Computed values

1. Tl₂CaNpS₄ (No. 10): r²SCAN+rVV10 shifted to the HSE06 gap RI at 589 nm (vibration direction 38° from a) 2.73, refractive index nb at 589 nm 2.86, 589 nm refractive index for polarization 21° off the c-axis 2.91
2. Ba2ZrSe4 (I4/mmm): r²SCAN+rVV10 shifted to the HSE06 gap RI at 589 nm (polarization ⊥ c) 3.33, real part of the refractive index for E ∥ c at 589 nm 3.41
3. AgBi6O4(AsO4)4 (P-1): r²SCAN shifted to the HSE06 gap RI at 589 nm (vibration direction 49° from a) 2.23, refractive index n for 589 nm light polarised almost normal to the a–b plane 2.47, refractive index at 589 nm in a direction 28° from the b axis 2.51
4. K₃GdSi₂O₇ (No. 193): r²SCAN shifted to the HSE06 gap RI at 589 nm (polarization ⊥ c) 1.63, real part of the refractive index for E ∥ c at 589 nm 1.64
5. SrHg₂F₈ (No. 97): r²SCAN shifted to the HSE06 gap RI at 589 nm (polarization ⊥ c) 1.77, real part of the refractive index for E ∥ c at 589 nm 1.95
6. CaReO₄ (No. 60): r²SCAN shifted to the HSE06 gap refractive index n along [100] at λ = 589 nm 1.88, refractive index nb at 589 nm 1.60, real part of the refractive index for E ∥ c at 589 nm 1.98
7. GdMnTeO6 (C2/c): r²SCAN+U shifted to the HSE06 gap 589 nm refractive index for polarization 29° off the c-axis 1.91, RI at 589 nm (vibration direction 31° from a) 2.01, refractive index nb at 589 nm 2.09
8. HoYCr2O8 (F222): r²SCAN+U shifted to the HSE06 gap refractive index n along [100] at λ = 589 nm 2.61, refractive index nb at 589 nm 2.48, real part of the refractive index for E ∥ c at 589 nm 2.48
9. RbNaMgBr4 (P21/m): r²SCAN+rVV10 shifted to the HSE06 gap refractive index nb at 589 nm 1.70, RI at 589 nm (vibration direction 5° from a) 1.70, refractive index n for 589 nm light polarised almost normal to the a–b plane 1.71
10. Sr₂ScAlO₅ (No. 36): r²SCAN shifted to the HSE06 gap refractive index n along [100] at λ = 589 nm 1.86, refractive index nb at 589 nm 1.85, real part of the refractive index for E ∥ c at 589 nm 1.82
11. C12H13BN8 (P21): r²SCAN+rVV10 shifted to the HSE06 gap refractive index nb at 589 nm 1.75, RI at 589 nm (vibration direction 21° from a) 1.76, 589 nm refractive index for polarization 25° off the c-axis 1.77
12. TlCuF₂ (No. 11): r²SCAN+rVV10 shifted to the HSE06 gap RI at 589 nm (vibration direction 5° from a) 1.99, refractive index nb at 589 nm 2.15, refractive index n for 589 nm light polarised almost normal to the a–b plane 2.19
13. La₅AgS₈ (No. 82): r²SCAN shifted to the HSE06 gap RI at 589 nm (polarization ⊥ c) 2.87, real part of the refractive index for E ∥ c at 589 nm 2.84
14. SiBr₂F₁₀ (No. 14): r²SCAN+rVV10 shifted to the HSE06 gap refractive index nb at 589 nm 1.54, 589 nm refractive index for polarization 6° off the c-axis 1.57, refractive index at 589 nm for light polarized almost perpendicular to the bc plane 1.77
15. KRuCl₄ (No. 2): r²SCAN+rVV10 shifted to the HSE06 gap RI at 589 nm (vibration direction 37° from a) 1.95, 589 nm refractive index for polarization 48° off the c-axis 2.06, index of refraction at 589 nm along another principal axis inclined at 48° to c 2.26
16. Cs₂Cd₂AsP (No. 99): r²SCAN+rVV10 shifted to the HSE06 gap RI at 589 nm (polarization ⊥ c) 3.40, real part of the refractive index for E ∥ c at 589 nm 3.12